{"formula": "NiNbP", "sg": "Pnma", "xc": "r2SCAN", "vib. entropy (50 K) [J/(mol K)]": 3.3, "vib. entropy (100 K) [J/(mol K)]": 17.7, "vib. entropy (200 K) [J/(mol K)]": 50.1, "vib. entropy (298 K) [J/(mol K)]": 75.0, "vib. entropy (600 K) [J/(mol K)]": 123.9, "vib. entropy (1000 K) [J/(mol K)]": 161.4}
{"formula": "TaMnFeGe", "sg": "F-43m", "xc": "r2SCAN", "vib. entropy (50 K) [J/(mol K)]": 4.4, "vib. entropy (100 K) [J/(mol K)]": 24.8, "vib. entropy (200 K) [J/(mol K)]": 70.4, "vib. entropy (298 K) [J/(mol K)]": 104.8, "vib. entropy (600 K) [J/(mol K)]": 170.8, "vib. entropy (1000 K) [J/(mol K)]": 220.8}
{"formula": "BiSb2Te3", "sg": "P-3m1", "xc": "r2SCAN+rVV10", "vib. entropy (50 K) [J/(mol K)]": 61.2, "vib. entropy (100 K) [J/(mol K)]": 139.2, "vib. entropy (200 K) [J/(mol K)]": 234.6, "vib. entropy (298 K) [J/(mol K)]": 292.8, "vib. entropy (600 K) [J/(mol K)]": 396.6, "vib. entropy (1000 K) [J/(mol K)]": 472.8}
{"formula": "Bi2O2S", "sg": "Pnnm", "xc": "r2SCAN", "vib. entropy (50 K) [J/(mol K)]": 29.0, "vib. entropy (100 K) [J/(mol K)]": 66.5, "vib. entropy (200 K) [J/(mol K)]": 125.0, "vib. entropy (298 K) [J/(mol K)]": 167.0, "vib. entropy (600 K) [J/(mol K)]": 248.5, "vib. entropy (1000 K) [J/(mol K)]": 311.0}
{"formula": "Gd2OSeF2", "sg": "P63/m", "xc": "r2SCAN", "vib. entropy (50 K) [J/(mol K)]": 13.8, "vib. entropy (100 K) [J/(mol K)]": 49.8, "vib. entropy (200 K) [J/(mol K)]": 117.0, "vib. entropy (298 K) [J/(mol K)]": 166.8, "vib. entropy (600 K) [J/(mol K)]": 265.2, "vib. entropy (1000 K) [J/(mol K)]": 339.6}
{"formula": "AuY3O6", "sg": "P-1", "xc": "r2SCAN", "vib. entropy (50 K) [J/(mol K)]": 14, "vib. entropy (100 K) [J/(mol K)]": 52, "vib. entropy (200 K) [J/(mol K)]": 136, "vib. entropy (298 K) [J/(mol K)]": 208, "vib. entropy (600 K) [J/(mol K)]": 362, "vib. entropy (1000 K) [J/(mol K)]": 484}
{"formula": "C14 Mg2Y", "sg": "P63/mmc", "xc": "r2SCAN", "vib. entropy (50 K) [J/(mol K)]": 10.5, "vib. entropy (100 K) [J/(mol K)]": 35.1, "vib. entropy (200 K) [J/(mol K)]": 75.9, "vib. entropy (298 K) [J/(mol K)]": 103.2, "vib. entropy (600 K) [J/(mol K)]": 153.9, "vib. entropy (1000 K) [J/(mol K)]": 192.0}
{"formula": "CrCu4Se4", "sg": "I-42m", "xc": "r2SCAN", "vib. entropy (50 K) [J/(mol K)]": 45.0, "vib. entropy (100 K) [J/(mol K)]": 127.8, "vib. entropy (200 K) [J/(mol K)]": 253.8, "vib. entropy (298 K) [J/(mol K)]": 336.6, "vib. entropy (600 K) [J/(mol K)]": 489.6, "vib. entropy (1000 K) [J/(mol K)]": 603.9}